Simulation summary

r2SCAN gives ordered In2.5Ga0.5Sn2 (P4/mmm) a formation energy relative to the convex hull of 128 meV/atom, an E_coh per atom of 2.66 eV atom⁻¹, an electronic DOS g(E_F) of 0.50 per eV per atom, a bare electronic specific heat coefficient γ of 5.90 mJ/(mol K²), a mass density of 7.10 g/cm³ and a formation energy per atom including spin-orbit coupling of 0.128 eV atom⁻¹.
r2SCAN predicts that HfVGa (P4/nmm) has a formation energy relative to the convex hull of 15 meV/atom, an E_coh per atom of 5.05 eV atom⁻¹, an electronic DOS g(E_F) of 0.77 per eV per atom, a bare electronic specific heat coefficient γ of 5.40 mJ/(mol K²), a mass density of 9.82 g/cm³ and a formation energy per atom including spin-orbit coupling of -0.426 eV atom⁻¹.
r2SCAN gives Sc5Pt2Au2 (Cmce) a formation energy relative to the convex hull of 39 meV/atom, an E_coh per atom of 5.25 eV atom⁻¹, an electronic DOS g(E_F) of 0.79 per eV per atom, a bare electronic specific heat coefficient γ of 16.65 mJ/(mol K²), a mass density of 9.26 g/cm³ and a formation energy per atom including spin-orbit coupling of -1.000 eV atom⁻¹.
r²SCAN, harmonic, at constant volume predicts that NiPdSi (P-62m) has a harmonic heat capacity C_V at 298 K (r2SCAN) of 67.2 J/(mol K).
r2SCAN predicts that Ra2EuRhO6 (Fm-3m) has a formation energy relative to the convex hull of 0.0 meV/atom, an E_coh per atom of 5.07 eV atom⁻¹, an electronic DOS g(E_F) of 0.29 per eV per atom, a bare electronic specific heat coefficient γ of 6.8 mJ/(mol K²), a mass density of 8.70 g/cm³ and a formation energy per atom including spin-orbit coupling of -2.325 eV atom⁻¹.
r2SCAN predicts that Fe5Pt4Au (P4/mmm) has a formation energy relative to the convex hull of 28 meV/atom, an E_coh per atom of 5.20 eV atom⁻¹, an electronic DOS g(E_F) of 0.63 per eV per atom, a bare electronic specific heat coefficient γ of 14.8 mJ/(mol K²), a mass density of 14.79 g/cm³ and a formation energy per atom including spin-orbit coupling of -0.247 eV atom⁻¹.
a learned potential, harmonic, at constant volume, without any electrons' part, on a structure that the potential relaxed and DFT didn't gives SiSeS (P2_1/c) a harmonic heat capacity at 298 K by a learned potential of 62.7 J/(mol K).
r2SCAN predicts that Ba6Sr5 (Immm) has a formation energy relative to the convex hull of 55 meV/atom, an E_coh per atom of 1.89 eV atom⁻¹, an electronic DOS g(E_F) of 1.00 per eV per atom, a bare electronic specific heat coefficient γ of 25.9 mJ/(mol K²) and a mass density of 3.01 g/cm³.
r2SCAN predicts that Y6Ag5Ge (Cmmm) has a formation energy relative to the convex hull of 36 meV/atom, an E_coh per atom of 4.00 eV atom⁻¹, an electronic DOS g(E_F) of 0.60 per eV per atom, a bare electronic specific heat coefficient γ of 17.0 mJ/(mol K²) and a mass density of 6.71 g/cm³.
r2SCAN gives rubidium hexacyanocobaltate(III) (Rb3Co(CN)6) (P2_1/c) an entropy of lattice vibrations at 50 K of 74 J/(mol K), an entropy of lattice vibrations at 100 K of 171 J/(mol K), an entropy of lattice vibrations at 200 K of 320 J/(mol K), an entropy of lattice vibrations at 298 K of 429 J/(mol K), an entropy of lattice vibrations at 600 K of 653 J/(mol K) and an entropy of lattice vibrations at 1000 K of 834 J/(mol K).
r2SCAN gives A15 Ta3Au (Pm-3n) a frequency of the lowest Γ-point optical mode (negative values denote imaginary frequencies) of 77.64 cm^-1, an average linear CTE at 300 K of 7.210 ×10⁻⁶ K⁻¹, a Grüneisen constant γ at 300 K of 1.992, a C_p at 300 K of 101.64 J/(mol K) and a third-law entropy at 298.15 K of 172.16 J/(mol K).
PBEsol+DMFT predicts that MoReGaC (P-3m1) (constrained to the MoMnGaC lattice) has a Sommerfeld coefficient γ of 6.848 mJ/(mol K²).
r2SCAN gives Ba3Al5 (P6_3/mmc) an entropy of lattice vibrations at 50 K of 49.6 J/(mol K), an entropy of lattice vibrations at 100 K of 122.4 J/(mol K), an entropy of lattice vibrations at 200 K of 232.8 J/(mol K), an entropy of lattice vibrations at 298 K of 305.6 J/(mol K), an entropy of lattice vibrations at 600 K of 440.8 J/(mol K) and an entropy of lattice vibrations at 1000 K of 542.4 J/(mol K).
r2SCAN predicts that BaMg2P2 (I4/mmm) has a third-law entropy at 298.15 K of 151.05 J/(mol K).
r²SCAN+rVV10 gives AgSn4Se6 (Cm) a formation energy relative to the convex hull of 106 meV/atom, an E_coh per atom of 3.34 eV atom⁻¹, an electronic DOS g(E_F) of 0.20 per eV per atom, a bare electronic specific heat coefficient γ of 5.1 mJ/(mol K²), a mass density of 6.19 g/cm³ and a formation energy per atom including spin-orbit coupling of -0.312 eV atom⁻¹.
PET-MAD, harmonic, at constant volume, on a structure that the potential relaxed and DFT didn't predicts that SrScO2 (P21/m) has a harmonic heat capacity at 298 K by a learned potential of 82.0 J/(mol K).
r2SCAN predicts that La5Cu2Au5 (C2/m) has a formation energy relative to the convex hull of 42 meV/atom, an E_coh per atom of 4.42 eV atom⁻¹, an electronic DOS g(E_F) of 0.63 per eV per atom, a bare electronic specific heat coefficient γ of 17.9 mJ/(mol K²), a mass density of 9.95 g/cm³ and a formation energy per atom including spin-orbit coupling of -0.732 eV atom⁻¹.
r²SCAN+rVV10 predicts that amorphous Hf0.84Mg0.16O0.75N0.72 (remark: a learned potential made the glass) has a lattice vibrational entropy at 300 K of 2.45 k_B per atom and a zero point energy E_ZP of 67.9 meV/atom.
r²SCAN+rVV10, harmonic, at constant volume predicts that ZnGaAsS (Pmn2_1) has a harmonic heat capacity C_V at 298 K (r2SCAN) of 91.2 J/(mol K).
r2SCAN predicts that La3ScSi2 (Immm) has a formation energy relative to the convex hull of 73 meV/atom, an E_coh per atom of 4.77 eV atom⁻¹, an electronic DOS g(E_F) of 0.74 per eV per atom, a bare electronic specific heat coefficient γ of 10.38 mJ/(mol K²) and a mass density of 5.13 g/cm³.
PBEsol predicts that AuCoO2 (R-3m) has a third-law entropy at 298.15 K of 76.20 J/(mol K).
PBEsol+DMFT predicts that Pt4Co4Si3Ge (Pm) has a Sommerfeld coefficient γ of 37.46 mJ/(mol K²).
r2SCAN predicts that MoMnRhGe (F-43m) has a formation energy relative to the convex hull of 110 meV/atom, an E_coh per atom of 4.84 eV atom⁻¹, an electronic DOS g(E_F) of 0.43 per eV per atom, a bare electronic specific heat coefficient γ of 4.04 mJ/(mol K²) and a mass density of 9.67 g/cm³.
r2SCAN gives FePd2Au (P4/mmm) a formation energy relative to the convex hull of 23 meV/atom, an E_coh per atom of 4.21 eV atom⁻¹, an electronic DOS g(E_F) of 0.32 per eV per atom, a bare electronic specific heat coefficient γ of 3.00 mJ/(mol K²), a mass density of 12.85 g/cm³ and a formation energy per atom including spin-orbit coupling of -0.147 eV atom⁻¹.